Computed values

## Mg2TeO5 (space group C2/c, no. 15)
r2SCAN results
volume of the unit cell: 354.6 Å³
number of atoms in the cell: 32